orthorhombic YLuInF₇ (yttrium lutetium indium fluoride) (Amm2)
functional: r2SCAN+rVV10
cell volume: 330.1 Å³
number of atoms in the cell: 20
volume per atom: 16.50 Å³

tetragonal SrSmCoO₄ (strontium samarium cobalt oxide) (I4mm)
functional: r2SCANh
cell volume (Z = 2): 168.6 Å³

orthorhombic Ba₃CaS₄ (barium calcium sulfide) (Pmma)
functional: HSE06 hybrid DFT
cell volume: 491.3 Å³
number of formula units Z: 2
volume per atom: 30.71 Å³

Si (Ia-3)
functional: SCC-DFTB (tight binding)
cell volume (16 atoms): 296.3 Å³

Mn2Fe (Cmcm)
functional: r2SCAN meta-GGA
cell volume (12 atoms): 162.6 Å³
volume per atom: 13.55 Å³

TiMoC2 (P4/mmm)
functional: PET-OMAD-S (machine-learned potential)
cell volume (Z = 1): 39.98 Å³

tetragonal TiIrCoGe (titanium iridium cobalt germanide) (I-4m2)
functional: r2SCAN meta-GGA
cell volume: 106.3 Å³
number of formula units Z: 2

orthorhombic ordered WS₁.₅Te₀.₅ (Pmn2₁)
functional: PBE+D3(BJ)
cell volume: 230.1 Å³
number of atoms in the cell: 12

cubic Be-Au compound BeAu (Pm-3m)
functional: GGA-PBE
cell volume: 25.94 Å³
number of atoms in the cell: 2

Al3S3I (Pnma)
functional: r2SCAN+rVV10
cell volume: 704.8 Å³
number of formula units Z: 4

orthorhombic Cd-Pt-Ag compound Cd₆PtAg (Amm2)
functional: r2SCAN meta-GGA
cell volume: 328.4 Å³
number of formula units Z: 2
volume per atom: 20.53 Å³

monoclinic KCN₄HO₅ (Cc)
functional: r2SCAN meta-GGA
cell volume (Z = 4): 583.2 Å³

orthorhombic V-Pd-Cu compound VPd₆Cu₅ (Cmmm)
functional: r2SCAN meta-GGA
cell volume (24 atoms): 320.1 Å³
volume per atom: 13.34 Å³

hexagonal NiO₂ (nickel oxide) (P6₃mc)
functional: rVV10
remark: doubtful: it relaxed to a cell whose proportions differ from the given one's by over 8%
cell volume (Z = 2): 60.23 Å³

rhombohedral ordered Ba₀.₈Ca₀.₂Te (R-3m)
functional: GGA-PBEsol
cell volume (hexagonal axes, 30 atoms): 1186 Å³

trigonal VMo₂CrN₄ (vanadium molybdenum chromium nitride) (P3m1)
functional: GGA-PBEsol
cell volume: 71.90 Å³
number of formula units Z: 1
volume per atom: 8.988 Å³

monoclinic Y-Au-Zn compound Y₂Au₂Zn₃ (C2/m)
functional: r2SCAN meta-GGA
cell volume (Z = 2): 273.6 Å³
volume per atom: 19.54 Å³

monoclinic MnTiSe₄ (manganese titanium selenide) (P2/m)
functional: r2SCAN+rVV10
cell volume: 130.1 Å³
number of atoms in the cell: 6

hexagonal Hf₄GaN₂ (hafnium gallium nitride) (P6₃/mmc)
functional: r2SCAN meta-GGA
cell volume (14 atoms): 216.3 Å³

monoclinic Te₂GeO₆ (P2₁/c)
functional: GGA-PBEsol
cell volume (Z = 2): 264.4 Å³

monoclinic AlZn₃P₂ (aluminum zinc phosphide) (C2/m)
functional: GGA-PBEsol
cell volume: 378.5 Å³
number of formula units Z: 4

cubic BAs (F-43m)
functional: r2SCAN meta-GGA
cell volume (8 atoms): 109.7 Å³

tetragonal ZrNb₂N (zirconium niobium nitride) (P4/nmm)
functional: PET-OMat-S (machine-learned potential)
cell volume: 124.6 Å³
number of atoms in the cell: 8

hexagonal Mg-Gd-Al compound MgGd₂Al₃ (P6₃/mmc)
functional: PBE+U
cell volume: 263.5 Å³
number of atoms in the cell: 12

tetragonal PbTiO3 (P4mm)
functional: GGA-PBE
cell volume (Z = 1): 70.27 Å³
volume per atom: 14.05 Å³

tetragonal Mn-Ni-Cu-Al compound Mn₄Ni₃Cu₈Al (P4/mmm)
functional: r2SCAN meta-GGA
cell volume (16 atoms): 192.6 Å³

trigonal Ba₂H₂O₂ClBr (P3m1)
functional: GGA-PBEsol
cell volume: 176.2 Å³
number of formula units Z: 1
volume per atom: 22.03 Å³

tetragonal In₅As₄Sb (I-4)
functional: PET-OMat-S (machine-learned potential)
cell volume: 618.9 Å³
number of formula units Z: 2

As2Te5 (C2/m)
functional: rVV10
cell volume (14 atoms): 456.6 Å³

trigonal Au-Pd-Cu-Sn compound AuPd₂CuSn₂ (P-3m1)
functional: GGA-PBEsol
cell volume: 100.7 Å³
number of formula units Z: 1

cubic SrCu₃Mn₄O₁₂ (strontium copper manganese oxide) (Im-3)
functional: r2SCAN+U
cell volume (Z = 2): 380.4 Å³

orthorhombic Zn₂GeO₄ (Imma)
functional: r2SCAN meta-GGA
cell volume: 589.3 Å³
number of formula units Z: 8